First-principles data

[LAK] FeO6RuSb2 in No. 25 (remark: doubtful; another spin order may be lower): total magnetic moment = 3.28 μB per formula unit
[DFT-HSE06] I3InPb in No. 63: total magnetic moment = 0.00 μB per formula unit
[DFT-r2SCAN] SrCu3Ti4O12 in Im-3: total magnetic moment = 0.00 μB per formula unit
[DFT-r2SCAN] As15LiZr16 in No. 229: total magnetic moment = 0.00 μB per formula unit
[DFT-r2SCAN] PdPoSb in No. 198: total magnetic moment = 0.00 μB per formula unit
[DFT-r2SCAN] NaRhSi in No. 62: total magnetic moment = 0.00 μB per formula unit
[LDA+U] KMoO6Os in No. 149 (remark: another spin order may be lower): total magnetic moment = 1.44 μB per formula unit
[DFT-HSE06] GeK2MgO4 in No. 29: total magnetic moment = 0.00 μB per formula unit
[DFT-r2SCAN] MnN2Zn in No. 122: total magnetic moment = 3.0 μB per formula unit
[DFT-r2SCAN] Cl4NaSc in No. 60: total magnetic moment = 0.00 μB per formula unit
[DFT-r2SCAN] CdO7STc2 in No. 156: total magnetic moment = 0.00 μB per formula unit
[DFT-PBEsol] HgNa2Sr2 in No. 123: total magnetic moment = 0.00 μB per formula unit
[DFT-PBEsol] Ag2Co2Ni in No. 107 (remark: another spin order may be lower): total magnetic moment = 3.83 μB per formula unit
[DFT-r2SCAN] BaBe2La4O10Sr in No. 4: total magnetic moment = 0.00 μB per formula unit
[r2SCAN+rVV10] Cr8GaTe16 in No. 166: total magnetic moment = 0.00 μB per formula unit
[PBE+U] AsKMnO4 in No. 33: total magnetic moment = 0.00 μB per formula unit
[DFT-r2SCAN] BaMn2O6Sb in No. 1: total magnetic moment = 1.0 μB per formula unit
[DFT-r2SCAN] Sr3Ga5 in P63/mmc: total magnetic moment = 0.00 μB per formula unit
[r2SCAN+rVV10] CrNb2Se4 in No. 12: total magnetic moment = 0.00 μB per formula unit
[DFT-r2SCAN] CCoMg in No. 156 (remark: the magnetic order is undecided): total magnetic moment = 1.60 μB per formula unit
[DFT-HSE06] ClLiO4 in No. 215: total magnetic moment = 0.00 μB per formula unit
[rev-vdW-DF2] Br4Fe in No. 65: total magnetic moment = 0.00 μB per formula unit
[DFT-r2SCAN] MnPdRh in No. 129: total magnetic moment = 0.00 μB per formula unit
[r2SCAN+rVV10] chalcopyrite MgSiP2 in I-42d: total magnetic moment = 0.00 μB per formula unit